Simulation summary

When sulvanite Cu3VS4 (P-43m) is calculated with PET-OMAD-S (machine-learned potential), the cell volume V (Z = 1) is 150.5 Å³.
We ran WC on In2PAs (#160) and found that its cell volume V (hexagonal axes, 12 atoms) is 327.4 Å³.
When HfNbRuCu (#47) is calculated with r2SCAN, the cell volume V (4 atoms) is 64.51 Å³.
We ran r2SCAN on Sr3HfTi2O9 (Cmmm) and found that its cell volume V (Z = 2) is 378.5 Å³.
When V4Ge2C (#55) is calculated with r2SCAN, the cell volume V is 179.3 Å³ and the number of atoms in the cell is 14.
When Sr2IrPt3Tl4 (#115) is calculated with vdW-DF-C09, the cell volume V (10 atoms) is 236.5 Å³.
When Rh5Ni (P4/mmm) is calculated with PBEsol, the cell volume V (Z = 1) is 78.10 Å³.
We ran r2SCAN on NiRh2Al4 (#166) and found that its cell volume V (hexagonal axes, 21 atoms) is 297.2 Å³ and its volume per atom is 14.15 Å³.
We ran r2SCAN+SOC on Au2CuSbSe4 (#121) and found that its cell volume V (Z = 2) is 406.1 Å³.
When KAl(CO3)2 (#166) is calculated with r2SCAN+rVV10, the cell volume V (hexagonal axes) is 327.0 Å³ and the number of atoms in the cell is 30.
When In4PN2Sb (I-4) is calculated with PBEsol, the cell volume V is 343.1 Å³, the number of atoms in the cell is 16 and the volume per atom is 21.45 Å³.
We ran PET-MAD-S 1.6 (machine-learned potential) on Hf2VN3 (P-3m1) and found that its cell volume V is 64.06 Å³ and its number of atoms in the cell is 6.
When Zr2Fe3Si (#194) is calculated with r2SCAN, the cell volume V (12 atoms) is 175.6 Å³.
We ran r2SCAN on InGa3P3Sb (#8) and found that its cell volume V (16 atoms) is 377.7 Å³ and its volume per atom is 23.61 Å³.
When La6FeTl2 (#12) is calculated with r2SCAN, the cell volume V is 570.2 Å³ and the number of atoms in the cell is 18.
We ran r2SCAN+rVV10 on Hg4Zn3BeSe8 (#5) and found that its cell volume V (Z = 2) is 785.6 Å³.
We ran MACE-MPA-0 (machine-learned potential) on BaSrB2S5 (#1) and found that its cell volume V (9 atoms) is 244.8 Å³.
When RbBi2Br7 (#2) is calculated with PBEsol, the cell volume V (20 atoms) is 714.2 Å³.
We ran r2SCAN+rVV10 on HfSn2O6 (#60) and found that its cell volume V is 429.1 Å³, its number of formula units Z is 4 and its volume per atom is 11.92 Å³.
When LN-type ZnTiO3 is calculated with SevenNet-0 (machine-learned potential), the cell volume V (hexagonal axes, 30 atoms) is 319.5 Å³.
We ran r2SCAN on Cu2MgGeSe4 (I-42m) and found that its cell volume V is 361.8 Å³ and its number of formula units Z is 2.
When HgPO2I (#11) is calculated with rVV10 (remark: doubtful: it relaxed to a cell whose proportions differ from the given one's by over 8%), the cell volume V is 213.2 Å³ and the number of formula units Z is 2.
When Mg2MoO4 (C2/c) is calculated with r2SCAN, the cell volume V (Z = 4) is 446.8 Å³ and the volume per atom is 15.96 Å³.
We ran HSE06 on HfSn2C3 (P3m1) and found that its cell volume V is 95.64 Å³, its number of atoms in the cell is 6 and its volume per atom is 15.94 Å³.